Simulation summary

Calculations on Co21NiPt2 (Immm) with EAM (force field) yield a cell volume V (Z = 2) of 544.8 Å³.